We ran HSE12 on Co3PtN (Pm-3m) and found that its total magnetic moment is 6.13 μB per formula unit. We ran DFT (r2SCAN) on Am$_{4}$O$_{11}$Pa$_{2}$ (C2, No. 5) and found that its total magnetic moment is 24.00 μB per formula unit. When Fe$_{4}$Mn$_{4}$Ti$_{3}$Zr (R3m, No. 160) is calculated with DFT (r2SCAN), the total magnetic moment is 10.79 μB per formula unit. We ran HSEsol on InAl3P4 (P-43m) and found that its total magnetic moment is 0.00 μB per formula unit. When BrGaSe (Pnnm, No. 58) is calculated with r²SCAN+rVV10, the total magnetic moment is 0.00 μB per formula unit. When AlF$_{48}$Sn$_{7}$Ti$_{8}$ (P4/mmm, No. 123) is calculated with DFT (r2SCAN), the total magnetic moment is 0.00 μB per formula unit. When Bi$_{2}$OSe$_{2}$ (R-3m, No. 166) is calculated with HSE06+D3, the total magnetic moment is 0.00 μB per formula unit. We ran r²SCAN+rVV10 on Mo$_{2}$O$_{7}$Si (C2, No. 5) and found that its total magnetic moment is 0.00 μB per formula unit.